Calculations on Sr6Co2C6P5N [Pm] with r²SCAN+rVV10 yield a conventional cell volume (Z = 1) of 424.8 Å³ and a volume per atom of 21.24 Å³.

With PBE, we obtain for Hf2Si6C5Ge3 [P3m1] a conventional cell volume (16 atoms) of 234.7 Å³.

Calculations on AgCd2AlSe4 [Cm] with r2SCAN yield a conventional cell volume (16 atoms) of 428.6 Å³.

Calculations on Tb4Ni10Ga21 [C2/m] with r2SCAN yield a conventional cell volume (Z = 2) of 1058 Å³ and a volume per atom of 15.11 Å³.

Calculations on CmFePO [P4/nmm] with r2SCAN yield a conventional cell volume (8 atoms) of 126.6 Å³ and a volume per atom of 15.83 Å³.

With PET-MAD-S 1.6 (machine-learned potential), we obtain for Pb2MgCdSn2Se6 [C2] a conventional cell volume of 633.4 Å³ and a number of formula units Z of 2.

Calculations on RuAl5 [I4/mcm] with PBEsol yield a conventional cell volume of 393.4 Å³, a number of formula units Z of 4 and a volume per atom of 16.39 Å³.

With PBEsol, we obtain for CuAgZnSnS4 [I-4] a conventional cell volume of 332.5 Å³ and a number of formula units Z of 2.

Calculations on CaPtSi2 [P6_3/mmc] with r2SCAN yield a conventional cell volume of 149.2 Å³ and a number of atoms in the cell of 8.

Calculations on PbMgSSe [R3m] with PBE yield a conventional cell volume (hexagonal axes, 12 atoms) of 338.6 Å³.

Calculations on MnCo7 [Fm-3m] with r2SCAN yield a conventional cell volume (Z = 4) of 357.4 Å³ and a volume per atom of 11.17 Å³.

Calculations on rhombohedral BaTiO3 [R3m] with MACE-MPA-0 (machine-learned potential) yield a conventional cell volume (hexagonal axes, Z = 3) of 202.2 Å³ and a volume per atom of 13.48 Å³.

With r²SCAN+rVV10, we obtain for YSc2GaO [P4/mmm] a conventional cell volume of 88.77 Å³ and a number of formula units Z of 1.

With r2SCAN, we obtain for ThAlGeSi [Cmcm] a conventional cell volume (Z = 4) of 319.8 Å³ and a volume per atom of 19.99 Å³.

With PBE+D3(BJ), we obtain for AuBr [P42/ncm] a conventional cell volume (Z = 4) of 218.5 Å³.

With PBEsol, we obtain for Cd2Hg2ZnTe5 [I-4m2] a conventional cell volume of 659.6 Å³ and a number of atoms in the cell of 20.